| Compound | Space group | Theory | Result |
|---|---|---|---|
| Ir7In | Fm-3m | SCAN | conventional cell volume (Z = 4) 454.1 Å³ |
| InSc2AlN4 | P-4m2 | PBEsol | unit-cell volume 108.2 Å³; number of formula units Z 1 |
| Ba2SnAl | Cm | r2SCAN | cell volume (8 atoms) 350.6 Å³ |
| hexagonal InGaO3 | P6_3/mmc | PBE | unit cell volume (Z = 2) 119.7 Å³; volume per atom 11.97 Å³ |
| Sr2Bi2O5 | Pnma | LAK | unit cell volume 706.0 Å³; number of atoms in the cell 36 |
| Ca2Mg2Zn | R-3m | r2SCAN | unit cell volume (hexagonal axes) 403.8 Å³; number of atoms in the cell 15 |
| LiBS2 | I-42d | PET-OMAD-S (machine-learned potential) | unit cell volume (16 atoms) 231.7 Å³; volume per atom 14.48 Å³ |
| HoOH | F-43m | MACE-MPA-0 (machine-learned potential) | unit-cell volume 140.6 Å³; number of atoms in the cell 12; volume per atom 11.72 Å³ |
| CoPd3Bi4 | Cmc2_1 | PBE | conventional cell volume (Z = 4) 680.6 Å³ |
| HfNb2CN2 | P3m1 | SevenNet-0 (machine-learned potential) | volume of the unit cell 68.65 Å³; number of atoms in the cell 6 |
| La2Ni2Se5 | P2_1/m | r2SCAN+rVV10 | unit-cell volume (18 atoms) 395.8 Å³ |
| SrZnNCl | Cm | PBEsol | unit cell volume (Z = 2) 139.4 Å³; volume per atom 17.42 Å³ |
| yttrium tantalate | Cmc2_1 | r2SCAN | conventional cell volume (Z = 4) 315.7 Å³; volume per atom 13.16 Å³ |
| Pb2MgF6 | P-3m1 | PET-MAD-S 1.6 (machine-learned potential) | volume of the unit cell 135.7 Å³; number of formula units Z 1; volume per atom 15.08 Å³ |
| BaGdCo2O5 | P4/mmm | r2SCAN | unit cell volume 114.1 Å³; number of atoms in the cell 9 |
| Sc6Sn2O | Fm-3m | r2SCAN | cell volume (36 atoms) 716.4 Å³ |
| beta-InSe | P63/mmc | PBE+D3(BJ) | cell volume 236.3 Å³; number of formula units Z 4; volume per atom 29.54 Å³ |
| Sr6Cd5 | Immm | r2SCAN | volume of the unit cell 787.4 Å³; number of formula units Z 2 |
| Ca3SiS | P3m1 | rev-vdW-DF2 | cell volume V 137.2 Å³; number of formula units Z 1 |
| AlBP2 | R3m | PET-OMat-S (machine-learned potential) | volume of the conventional unit cell (hexagonal axes, 12 atoms) 194.0 Å³ |
| PrPd2Au3 | Imm2 | r2SCAN | unit cell volume 228.8 Å³; number of atoms in the cell 12 |
| RuCo | R-3m | PBEsol | cell volume (hexagonal axes, 6 atoms) 71.47 Å³ |
| Rb2CaPuO6 | Fm-3m | r2SCAN | cell volume V (40 atoms) 644.0 Å³ |
| RuAgCo2Al4 | I4/mmm | HSE12s | cell volume V (16 atoms) 202.4 Å³ |